Computed values

PET-OMat-S+D3(BJ) (machine-learned potential) predicts that SnSiO4 (Cmmm) has a volume of the conventional unit cell of 120.6 Å³ and a number of formula units Z of 2. LDA predicts that hcp yttrium has a volume of the conventional unit cell (2 atoms) of 60.14 Å³ and a volume per atom of 30.07 Å³. LDA gives MoCo3Si4 (R3) a volume of the conventional unit cell (hexagonal axes) of 276.4 Å³ and a number of formula units Z of 3. HSE06 predicts that SrLiSb (P-6m2) has a volume of the conventional unit cell (3 atoms) of 86.04 Å³. vdW-DF-cx gives InMgF3 (Pm-3m) a volume of the conventional unit cell (Z = 1) of 69.03 Å³. r²SCAN predicts that TiFeB2 (Amm2) has a volume of the conventional unit cell of 74.33 Å³ and a number of formula units Z of 2. r²SCAN predicts that CeFePN (P4/nmm) has a volume of the conventional unit cell (8 atoms) of 127.9 Å³. PET-OMat-S (machine-learned potential) gives LaScCuNi3 (P3m1) a volume of the conventional unit cell of 103.2 Å³, a number of formula units Z of 1 and a volume per atom of 17.19 Å³. PET-OMat-S (machine-learned potential) gives Cs2InCrBr6 (Fm-3m) (remark: not the ground state) a volume of the conventional unit cell (40 atoms) of 1464 Å³. HSE06 gives Sc3Se (Cmcm) a volume of the conventional unit cell (16 atoms) of 341.3 Å³. r2SCAN+U predicts that NASICON FeTi4(PO4)6 has a volume of the conventional unit cell (hexagonal axes, Z = 3) of 1323 Å³. r²SCAN gives Tl2NbV5O16 (P21/m) a volume of the conventional unit cell of 723.4 Å³ and a number of formula units Z of 2. PBE gives Ga3AlP2As2 (Cm) a volume of the conventional unit cell of 355.4 Å³, a number of formula units Z of 2 and a volume per atom of 22.21 Å³. PBEsol gives Ba2AlAu (Amm2) a volume of the conventional unit cell (8 atoms) of 269.8 Å³. PBE+D3(BJ) gives SbVS4 (P3m1) a volume of the conventional unit cell of 119.3 Å³ and a number of atoms in the cell of 6. r2SCAN+rVV10 gives UO2Br (Cmcm) a volume of the conventional unit cell (16 atoms) of 331.8 Å³.